DFT results

r2SCAN run on BaNi5As2 (Immm, no. 71) finished: net moment = 1.03 μB/formula unit
HSE06 run on YScO3 (R3c, no. 161) finished: net moment per formula unit = 0.00 μB